CaCo₂SbN (space group Cmcm), antimony-121 Mössbauer spectra; r²SCAN; Sb IS vs. InSb: 2.23 mm/s; electric quadrupole interaction parameter eQV_zz for antimony: -3.42 mm/s; Vzz(Sb): 7.79 ×10²¹ V/m²; EFG asymmetry parameter η at the Sb site: 0.35
CdSb-type zinc monoantimonide, antimony-121 Mössbauer spectra; r²SCAN; Sb IS vs. InSb: 0.00 mm/s; electric quadrupole interaction parameter eQV_zz for antimony: -8.86 mm/s; Vzz(Sb): 20.2 ×10²¹ V/m²; EFG asymmetry parameter η at the Sb site: 0.56
Ba₅Bi₅Sb₂ (space group C2/m), antimony-121 Mössbauer spectra; r²SCAN+rVV10; Sb IS vs. InSb: -1.85 mm/s; electric quadrupole interaction parameter eQV_zz for antimony: 18.39 mm/s; Vzz(Sb): -41.9 ×10²¹ V/m²; EFG asymmetry parameter η at the Sb site: 0.54
Al2BiSb (space group I-42d), 121Sb Mössbauer spectrum; r²SCAN+rVV10; Sb IS vs. InSb: 1.33 mm/s; electric quadrupole interaction parameter eQV_zz for antimony: -0.13 mm/s; Vzz(Sb): 0.30 ×10²¹ V/m²; EFG asymmetry parameter η at the Sb site: 0.00
TlSbSiSe₄ (space group P2₁/m), antimony-121 Mössbauer spectra; r²SCAN+rVV10; Sb IS vs. InSb: -7.26 mm/s; electric quadrupole interaction parameter eQV_zz for antimony: 3.95 mm/s; Vzz(Sb): -9.00 ×10²¹ V/m²; EFG asymmetry parameter η at the Sb site: 0.90
Ti3Mo3Sb2 (space group R32), 121Sb Mössbauer spectrum; r²SCAN; Sb IS vs. InSb: 3.40 mm/s; electric quadrupole interaction parameter eQV_zz for antimony: -0.64 mm/s; Vzz(Sb): 1.45 ×10²¹ V/m²; EFG asymmetry parameter η at the Sb site: 0.00
CrPd₆Sb (space group P4/mmm), antimony-121 Mössbauer spectra; r²SCAN; Sb IS vs. InSb: 0.80 mm/s; electric quadrupole interaction parameter eQV_zz for antimony: 0.16 mm/s; Vzz(Sb): -0.37 ×10²¹ V/m²; EFG asymmetry parameter η at the Sb site: 0.00
Nb₆InSb (space group Pm3̄), antimony-121 Mössbauer spectra; r²SCAN; Sb IS vs. InSb: 3.18 mm/s; electric quadrupole interaction parameter eQV_zz for antimony: 0.00 mm/s